DFT results

Within r2SCAN+rVV10, Li2NiTeO6 [Pnn2] is found to have a total magnetic moment per formula unit of 0.00 μB. RbRhO2 [R-3m] was studied in GGA-PBE, where its total magnetic moment per formula unit equals 0.00 μB. MgCoS2 [I-42d] was studied in r2SCAN+rVV10, where its total magnetic moment per formula unit equals 0.00 μB. Within r²SCAN, MgMnAu4Al2 [R-3m] is found to have a total magnetic moment per formula unit of 0.00 μB. LiIn7Ge7O24(SO4) [P1] was studied in r²SCAN, where its total magnetic moment per formula unit equals 0.00 μB. Y3Hf4N8 [C2/m] was studied in r²SCAN, where its total magnetic moment per formula unit equals 0.00 μB. Cr5Ir [P4/mmm] was studied in OFR2 (remark: doubtful), where its total magnetic moment per formula unit equals 2.11 μB. Within GGA-PBEsol, FeIr2 [P2_1/m] is found to have a total magnetic moment per formula unit of 0.00 μB. brownmillerite Ca2MnFeO5 was studied in r2SCAN+U, where its total magnetic moment per formula unit equals 0.00 μB. Mg2Sc2Se5 [P-3m1] was studied in r2SCAN+rVV10, where its total magnetic moment per formula unit equals 0.00 μB. K2VFCl4 [P4/mmm] was studied in LDA (remark: other calculations of this phase find no net moment), where its total magnetic moment per formula unit equals 2.0 μB. WIr [P4/mmm] was studied in r²SCAN, where its total magnetic moment per formula unit equals 0.00 μB. Sc8ZrTe [Cmc2_1] was studied in GGA-PBEsol, where its total magnetic moment per formula unit equals 0.00 μB. 6H-perovskite Ba3EuRu2O9 was studied in r²SCAN, where its total magnetic moment per formula unit equals 2.49 μB. Within r2SCAN+rVV10, In5Se6 [C2/m] is found to have a total magnetic moment per formula unit of 0.00 μB. Within r²SCAN, NpCuNO [P4/nmm] (remark: another spin order may be lower) is found to have a total magnetic moment per formula unit of 3.0 μB. LaNi3B [Imma] was studied in r²SCAN, where its total magnetic moment per formula unit equals 0.00 μB. La2AlNiO6 [C2/m] was studied in r²SCAN, where its total magnetic moment per formula unit equals 1.0 μB. Within GGA-PBEsol, BaFeRuO6 [P312] (remark: doubtful) is found to have a total magnetic moment per formula unit of 0.10 μB. Within r²SCAN, NaFeP3O9 [P-6c2] is found to have a total magnetic moment per formula unit of 0.00 μB. Be2TeS [I-42d] was studied in r2SCANh, where its total magnetic moment per formula unit equals 0.00 μB. Within r²SCAN, BiBO3 [P6_3] is found to have a total magnetic moment per formula unit of 0.00 μB. Within GGA-PBEsol, La4Zr3TiBi2Sb2 [C2] (remark: another spin order may be lower) is found to have a total magnetic moment per formula unit of 1.54 μB. Hg2Re2O7 [Fd-3m] was studied in revPBE (remark: another spin order may be lower), where its total magnetic moment per formula unit equals 1.37 μB. Cu6MgOF11 [P1] was studied in r²SCAN, where its total magnetic moment per formula unit equals 3.00 μB. Within r²SCAN, ScNi4As2 [P42/mnm] is found to have a total magnetic moment per formula unit of 0.00 μB. Within r²SCAN, RbReF6 [R-3m] is found to have a total magnetic moment per formula unit of 2.00 μB. Within r2SCAN+rVV10, Sc3Pd7Au2 [P4/mmm] is found to have a total magnetic moment per formula unit of 0.00 μB. Within AM05, MnFePt6 [Fm-3m] (remark: another spin order may be lower) is found to have a total magnetic moment per formula unit of 8.63 μB. Within r²SCAN, MgGaAl2ZrN5 [R3m] is found to have a total magnetic moment per formula unit of 0.00 μB. Within r²SCAN, Ir2Si3 [P-3m1] is found to have a total magnetic moment per formula unit of 0.00 μB. Within r²SCAN, MgSn2F9 [P-1] is found to have a total magnetic moment per formula unit of 0.00 μB.